Calculated properties

## Al2 O9 V4 (C2/c), (001) surface plane, outermost layer V, subsurface 3 O, from the bulk band edges
r²SCAN+U results
surface ionisation energy: 4.05 eV

## Ga2 O6 Sr3 (I4/mmm), (101) surface plane, outermost layer GaO, subsurface O, from the bulk band edges
hybrid DFT (HSE06) results
surface ionisation energy: 5.47 eV

## Au3 Ca6 N1 (P2_1/c)
DFT (r2SCAN) results
heat of formation: -0.77 eV atom⁻¹

## TiV2SnS8 (P2/m)
rVV10 results
net spin moment: 0.15 μB/atom

## potassium tetrabromozincate (P2_1)
DFT (r2SCAN) results
NLO coefficient d_powder: 0.42 pm/V
largest second-harmonic generation d coefficient for all-parallel polarisations: 0.97 pm/V
nonlinear optical Miller delta δM: 0.072 pm/V

## Cu7 Zn1 (Fm-3m)
PET-OMat-S (machine-learned potential) results
lowest zone-center optical phonon frequency (negative if imaginary): 102.5 cm^-1

## 2H-tungsten disulfide (P6_3/mmc), substitutional N on the S site
hybrid DFT (HSE06) results
net spin moment at charge 0: 1 μB
net spin moment at charge -1: 0 μB

## tetragonal NaMgAs(001) on top of rhombohedral CsGeI3(11-20)
r²SCAN+rVV10 with HSE06 band edges results
valence band step from CsGeI3 to NaMgAs: 0.949 eV
conduction band step from CsGeI3 to NaMgAs: 1.64 eV